First-principles data

Within r2SCAN+D4, for the best-conducting or the mean polarisation, the platinum gold telluride PtAuTe4 (P-3m1) (wavelength: 633, thickness: 10) (remark: above a zero of ε1 at 6.00 eV that is too damped to count) is found to have an energy of the lowest plasmon for the best-conducting or the mean polarisation of 18.24 eV.
Within r2SCAN, for the best-conducting or the mean polarisation, Nb2FeCo3 (P63/mmc) (remark: above a zero of ε1 at 0.89 eV that is too damped to count) is found to have an energy of the lowest plasmon for the best-conducting or the mean polarisation of 20.32 eV.